{"compound": "hcp rhenium", "space_group": "P6_3/mmc", "system": "(10-10) biaxial strain, ε = +3%", "method": "DFT (PBEsol)", "remark": "without LO-TO splitting", "top zone-centre optical mode [cm^-1]": 115}
{"compound": "NiSeSi", "space_group": "Pca2_1", "method": "DFT (PBEsol)", "E_f [eV/atom]": -0.40}
{"compound": "KBaHgBi", "space_group": "F-43m", "method": "hybrid DFT (HSE06)", "computed Eg (direct) [eV]": 1.32}
{"compound": "V2MoP", "space_group": "P42/mmc", "method": "DFT (r2SCAN)", "computed E_gap [eV]": 0.00}
{"compound": "D022 TiAl3", "space_group": "I4/mmm", "system": "+1.6% uniaxial strain along [001]", "method": "DFT (PBEsol)", "frequency of the lowest Γ-point optical mode (negative values denote imaginary frequencies) [cm^-1]": 195.3, "phonon-limited in-plane resistivity ρab at 300 K [μΩ cm]": 9.335, "ρc (phonon-limited, 300 K) [μΩ cm]": 10.56, "λ": 0.159, "electron mean free path (EMFP) at 300 K [nm]": 15.97, "observed": "TiAl3 (I4/mmm): resistivity 20 μΩ cm (film, approximate value)"}
{"compound": "B8CeMgW2", "space_group": "Amm2", "method": "DFT (r2SCAN)", "volumetric mass density [g/cm³]": 8.18, "energy relative to competing phases [meV per atom]": 89, "cohesion energy [eV/atom]": 6.30}
{"compound": "CoCu4IrNi2", "space_group": "Pm", "system": "m/n superlattice, m = 1, n = 1", "method": "DFT (PBE)", "total magnetic moment per atom [μB per atom]": 0.35}
{"compound": "La2Ir3Al9", "space_group": "Cmcm", "method": "r2SCAN, Reuss's bound at 300 K", "bulk modulus (Reuss bound) at 300 K calculated with r²SCAN [GPa]": 123.3}